Mg2CdZnSe4 (space group P-4m2, no. 115), +2% equibiaxial strain in (110) by DFT-r2SCAN → lowest zone-center optical phonon frequency (negative if imaginary) 42.89 1/cm, average electronic part of the relative permittivity 5.227, long-wavelength index of refraction (isotropic average) 2.286